formula, symmetry, system, theory, remark, result
ordered Mg0.25Cd0.25Zn0.5Te, I-42m, "Al_Mg defect, under the most favorable growth conditions for the defect", r²SCAN+rVV10 with HSE06 band edges, -, defect formation energy at the valence band maximum (q = +1) -1.10 eV; defect formation energy at the valence band maximum (q = 0) 1.11 eV; defect formation energy at the valence band maximum (q = -1) 3.58 eV
CuK2S4V, Fddd, -, r²SCAN+rVV10, -, specific isochoric heat capacity cv at T = 298 K 0.561 J g⁻¹ K⁻¹
AgAsO6Se, P312, holes, HSE06 with spin–orbit coupling, -, peak thermoelectric power factor per relaxation time at 300 K 46 ×10¹⁰ W/(m K² s); peak thermoelectric power factor per relaxation time at 600 K 77 ×10¹⁰ W/(m K² s); peak thermoelectric power factor per relaxation time at 900 K 88 ×10¹⁰ W/(m K² s)
Fe13Zn3, Pm-3m, -, DFT-r2SCAN, -, ΔHf 0.02 eV atom⁻¹
Ag2Au3Sr, Cmcm, -, DFT-r2SCAN, -, Ag 4d orbital occupancy per atom 9.9; band center ε_4d − EF of occupied Ag states -4.67 eV; Au 5d orbital occupancy per atom 9.8; band center ε_5d − EF of occupied Au states -4.28 eV
tetragonal BiOBr, P4/nmm, -, DFT (LDA), without LO-TO splitting, highest optical phonon frequency at Γ 461 1/cm
ordered BaHf0.5Zr0.5N2, P4mm, -, DFT-r2SCAN, -, highest linear electro-optical (Pockels) coefficient 1.69 pm/V; maximum electro-optic figure of merit n³r 29.1 pm/V; maximum n³r/ε with ε along the applied field 0.94 pm/V
cubic Al3Ti, -, uniaxially strained by -0.5% along [110], HSE12s, -, N(E) within ~0.2 eV of EF 0.494 states/eV per atom; average vF 5.849 10⁵ m/s; elastic strain energy 0.219 meV atom⁻¹; axial stress under uniaxial loading (tensile positive) -0.950 GPa
Co2Ir2Rh, P4/m, "SL with (m, n) = (1, 1)", DFT-PBEsol, -, ΔHf 0.05 eV atom⁻¹
C12H23NO4, Cc, -, r²SCAN+rVV10, -, CBM effective mass 7.60 m0
hexagonal AlO3Y, P63/mmc, r2SCAN-optimized structure, LC-ωPBE, -, computed lowest direct bandgap 11.21 eV
Mg2MoO6Sc, P1, -, r²SCAN+U, -, Sc 3d orbital occupancy per atom 1.2; occupied Sc 3d band center relative to the valence band maximum -4.00 eV; Mo 4d orbital occupancy per atom 3.5; occupied Mo 4d band center relative to the valence band maximum -4.92 eV; O 2p orbital occupancy per atom 5.1; occupied O 2p band center relative to the valence band maximum -3.57 eV